First-principles data

PET-MAD-S 1.6 (machine-learned potential) gives TlSe-type TlInSe2 a unit cell volume of 462.1 Å³ and a number of atoms in the cell of 16.
DFT-PBEsol predicts that Pb2ZrSnO6 (Pmm2) has a unit cell volume of 140.6 Å³ and a number of atoms in the cell of 10.